DFT results

Ba2 Ir1 Mn1 O6 (I4/mmm) by PBE+U => total spin moment 0.00 μB/formula unit